1. Ba$_3$AsN in P6$_3$/mmc, n-type conduction: r2SCAN+SOC (remark: The undoped crystal's own electrons and holes change the coefficient by 10 μV/K or more up to 10¹⁸ per cm³ at 900 K, and the second set's often at heavier doping and lower temperature too. Those values hang on the gap, and on giving electrons and holes the same relaxation time. r2SCAN usually makes a gap too narrow. HSE06 gives these bands a gap of 1.40 eV) thermopower S with 1e+18 carriers/cm³ at 600 K -555 uV/K, thermopower S with 1e+19 carriers/cm³ at 600 K -359 uV/K, thermopower S with 1e+20 carriers/cm³ at 600 K -180 uV/K, thermopower S with 1e+21 carriers/cm³ at 600 K -76 uV/K
2. C$_5$H$_{11}$N$_3$S in P2$_1$/c: r2SCAN+rVV10 per-atom electron population of the occupied C(2p) states 2.8, normalized first moment of the occupied C 2p projected density of states about the VBM -5.40 eV, per-atom electron population of the occupied H(1s) states 0.6, normalized first moment of the occupied H 1s projected density of states about the VBM -5.58 eV, per-atom electron population of the occupied N(2p) states 3.4, normalized first moment of the occupied N 2p projected density of states about the VBM -5.46 eV
3. F-43m Li2AgSb(100) on P21/c ZrO2(11-1): r2SCAN+rVV10 with HSE06 band edges valence band discontinuity ΔE$_v$ (positive if higher in Li$_2$AgSb) 4.99 eV, conduction band discontinuity ΔE$_c$ (positive if higher in Li$_2$AgSb) 0.45 eV
4. MgCaSrPSb in Cmc2$_1$: r2SCAN enthalpy of formation -1.18 eV/atom
5. AlPd$_3$Ca$_2$ in R$\bar{3}$m, (10$\bar{1}$1) slab, outermost layer half a layer of Pd, subsurface Ca: r2SCAN surface energy 1.07 J m-2
6. BaGeWO$_6$ in P312: r2SCAN (remark: with a line 86% as strong at 315 cm⁻¹) position of the strongest Raman peak between 120 and 400 cm⁻¹ 187 cm^-1
7. InCu$_2$BSe$_4$ in I$\bar{4}$, (110) slab, outermost layer Se, subsurface CuB, from the bulk band edges: HSE06 E$_{vac}$ − E$_{CBM}$ 4.10 eV
8. CaRh3ZnGa in P-6m2: r2SCAN per-atom electron population of the occupied Rh(4d) states 8.6, DOS-weighted average of E − E$_F$ over occupied Rh 4d states -2.04 eV, per-atom electron population of the occupied Zn(3d) states 9.9, DOS-weighted average of E − E$_F$ over occupied Zn 3d states -7.07 eV, per-atom electron population of the occupied Ga(4s) states 1.3, DOS-weighted average of E − E$_F$ over occupied Ga 4s states -6.85 eV
9. CaLa2Ni2Pt7 in R-3m: r2SCAN electric field gradient V$_{zz}$ at Ni 1.92 ×10²¹ V/m², EFG asymmetry parameter η at the Ni site 0.00, unsigned quadrupole coupling constant (QCC) of Ni 7.53 MHz, highest zero-field quadrupole resonance frequency of the Ni nuclei 3.76 MHz
10. CuAl(11$\bar{2}$) on HfPdSn(110): r2SCAN+rVV10 with HSE06 band edges (remark: this method failed a lab check: a barrier's change between two metals on one substrate) n-type SBH 0.16 eV, p-type SBH 0.42 eV
11. InP(110)/Ti$_5$Si$_3$ interface: r2SCAN with HSE06 band edges (remark: this method failed a lab check: a barrier's change between two contacts on one III–V crystal; this method failed a lab check: a barrier's change between two nitrides or other such compounds on Si or Ge) n-type SBH 0.19 eV, p-type SBH 1.14 eV
12. BeBa$_2$N$_2$ in I4/mmm, uniaxial [100] strain of +1.5%, laterally clamped: GW (G0W0 from PBE) calculated energy band gap 1.58 eV
13. Mg in I4/mmm: r2SCAN imaginary dielectric function ε$_2$ (interband only) at 3 eV 1.9, imaginary dielectric function ε$_2$ (interband only) at 5 eV 0.37
14. CsSi3As3 in Pbam: r2SCAN+rVV10 calculated energy band gap 1.49 eV
15. Ba2HfO4 in I4/mmm: r2SCAN magnetization M 0.00 Bohr magnetons per atom
16. half-Heusler ScNiSb in F-43m: Meep, on r2SCAN with the gap of HSE06 wire-grid extinction ratio (ER) at λ = 365 nm 39.1 dB, optical transmission through the wire-grid polarizer (WGP) at 365 nm 62 %